Computed values

At the PBEsol+DMFT level, Co5CuAg6 [Cmmm] shows a largest persistent d-electron local moment in the paramagnet of 1.704 μB and a max. d-shell μ_inst of 1.881 μB.
At the vdW-DF2 level, V3PdCu [Fmm2] shows an average volume per atom of 14.4 Å^3/atom.
At the r²SCAN level, SrNiAl4 [Cmcm] shows a shear modulus G of 56 GPa and a modulus of elasticity of 133 GPa.
At the r2SCAN+U level, In2CrWO8 [Cmmm] shows an antiferromagnetic ordering temperature of 5.7 K, a T_MFA of 12 K and a Weiss constant θ of -11 K.
According to PET-OMat-S (machine-learned potential), WFeB2 [Pnma] has a heat of formation of -0.30 eV/atom.
At the r²SCAN level, a Hf3Si2/Si (001) stack, with interfacial P shows an interfacial energy per unit area (γ_int) of 0.91 J/m².
According to LDA, Mg2La2Ag2Si3Ge [C2] has a density of electronic states g(E) within roughly 0.4 eV on either side of the Fermi level of 0.368 states/eV per atom and a formation energy referenced to the I-4m2 phases of MgLaAgSi2 and MgLaAgGe2 of 1.917 meV per atom.
At the optB86b-vdW level, V2Al3 [C2/m] shows a density of electronic states g(E) within roughly 0.2 eV on either side of the Fermi level of 0.398 states/eV per atom.